DFT results

We ran HSE06+SOC on hole carriers in Ga₅O₇(OH) [P6₃mc, No. 186] and found that its largest ratio of power factor to scattering time at 300 K is 12 ×10¹⁰ W/(m K² s), its largest ratio of power factor to scattering time at 600 K is 16 ×10¹⁰ W/(m K² s) and its largest ratio of power factor to scattering time at 900 K is 17 ×10¹⁰ W/(m K² s).
We ran a test of r²SCAN+U's magnetic order (no splitting calculated) on MnTiO4 [I41md] (remark: not an altermagnet) and found that its average altermagnetic spin splitting (HSE06) is 0.000 eV.
We ran DFT (r2SCAN) on La₄GaSiN [Cmcm, No. 63] and found that its mean Bader charge on lanthanum atoms is 1.41 e, its mean Bader charge on gallium atoms is -1.83 e, its mean Bader charge on silicon atoms is -2.02 e and its mean Bader charge on nitrogen atoms is -1.79 e.
When ScVN2 [P63/mmc] is calculated with hybrid DFT (HSE06), the computed electronic band gap is 0.6 eV.
When Sc8Ge3SbTe4 [R-3m] is calculated with DFT (r2SCAN), the Fermi-level density of states g(EF) in the presence of SOC is 0.21 per eV per atom.
We ran hybrid DFT (HSE06) on Cs₄AuI₃ [P4/mmm, No. 123] and found that its computed electronic band gap is 3.5 eV.
We ran DFT (r2SCAN) on FeCoPt [P6₃/mmc, No. 194] and found that its formation enthalpy is -0.2 eV atom⁻¹.
When AgNbSe₃ [Cmcm, No. 63] is calculated with MVS, the density of states N(E) averaged over approximately EF ± 0.2 eV is 0.053 states/eV per atom.
When Y₅Ir₂Ag₂ [Cmce, No. 64] is calculated with DFT (r2SCAN), the reflectivity (450 nm) is 50 %, the reflectivity (550 nm) is 52 %, the reflectivity (633 nm) is 59 % and the reflectivity (650 nm) is 59 %.
We ran r²SCAN and r²SCAN+rVV10 on Ag₃NbTe₂Se₂ [Cmm2, No. 35] and found that its highest polar longitudinal optical phonon frequency is 288 cm^-1.
When Rb2USnSe4 [P2/m] is calculated with hybrid DFT (HSE06), the computed electronic band gap is 1.6 eV.
When YCoRuGa2 [I-4m2] is calculated with DFT (r2SCAN), the abs(CQ) for Ga is 22.1 MHz and the highest ν_NQR(Ga) is 12.6 MHz.
We ran r²SCAN+rVV10 on LuInBr₆ [C2, No. 5] and found that its 5d orbital population per Lu atom (occupied states) is 1.7, its 4f orbital population per Lu atom (occupied states) is 14, its Lu 4f-band center vs. VBM (occupied states) is -3.43 eV, its 5s orbital population per In atom (occupied states) is 0.9, its In 5s-band center vs. VBM (occupied states) is -5.56 eV and its 5p orbital population per In atom (occupied states) is 1.5.
We ran r²SCAN+rVV10 with HSE06 band edges on tetragonal CuGaS₂(110) on orthorhombic Y₃TaO₇(100) and found that its valence band offset ΔEv (positive if lower in Y₃TaO₇) is 1.56 eV and its conduction band offset ΔEc (positive if lower in Y₃TaO₇) is -1.32 eV.
We ran r²SCAN+rVV10 with HSE06 band edges on the point defect V_{Te} in BiSb₃Te₆ [P2₁/m, No. 11] (Wyckoff position 2e at (0.57, 0.25, 0.89)) (remark: further charges may be stable) and found that its ZPL (e⁻ capture at q = +1) is 0.35 eV, its structural relaxation energy after a defect of charge +1 captures an electron is 0.22 eV, its mean phonon energy of the q → q − 1 electron-capture transition with q = +1 is 11 meV, its lower bound on the HR factor for electron capture at charge +1 is 20.2 and its classical barrier for electron capture by multiphonon emission at a center of charge +1 is 0.02 eV.
We ran r²SCAN+rVV10 on C₁₂H₁₂BN₈Tl [P1̄, No. 2] and found that its incompressibility is 14 GPa.
We ran hybrid DFT (HSE06) on the point defect Hᵢ in TmAcWO₆ [P312, No. 149] (remark: 4f levels left out) and found that its transition level ε(+/0) measured from the VBM is 3.89 eV, its transition level ε(+/0) measured down from the CBM is 0.79 eV, its transition level ε(0/−) measured from the VBM is 4.32 eV and its transition level ε(0/−) measured down from the CBM is 0.36 eV.
We ran DD-RSH-CAM on the point defect V_{Tl} in LiTlNd₂Mo₄O₁₆ [C2/c, No. 15] (remark: further charges may be stable; 4f levels left out) and found that its transition level ε(0/−) measured from the VBM is 0.99 eV and its transition level ε(0/−) measured down from the CBM is 3.76 eV.
When SrZnGe [P6₃/mmc, No. 194] is calculated with DFT (r2SCAN), the abs. cross section per particle volume (small sphere in water, 400–700 nm) is 16 μm²/μm³ and the abs. cross section per particle volume (small sphere in water, 700–1350 nm) is 2.4 μm²/μm³.
When ZrCo2P2 [P-3m1] (+3% uniaxial strain along [11-20]) is calculated with PBEsol+DMFT, the largest long-lived d-shell local moment in the paramagnetic state is 0.136 Bohr magnetons, the maximum instantaneous local moment of a d shell is 1.388 Bohr magnetons and the quasiparticle mass enhancement is 1.238.
When Pd₄Zn₃Al [I4/mmm, No. 139] is calculated with DFT (r2SCAN), the computed electronic band gap is 0.0 eV.
When BaN [C2/m, No. 12] is calculated with r²SCAN+rVV10 shifted to the HSE06 gap, the computed blueshift of the absorption onset from the bandgap is 0.06 eV, the lowest photon energy with direct absorption coefficient α_dir ≥ 10 μm⁻¹ is 1.58 eV, the direct optical absorption coefficient α at λ = 589 nm is 18 per μm and the ideal PCE at 0.5 μm absorber thickness (direct transitions only) is 31.1 %.
We ran HSE06 with spin-orbit coupling on NaIn(TeO₃)₂ [Pbca, No. 61] (single point on the r2SCAN geometry) and found that its computed direct gap Eg^dir is 4.29 eV.
When Ti₄N [Pm3̄m, No. 221] is calculated with vdW-DF-cx, the volume per atom is 14 Å³/atom.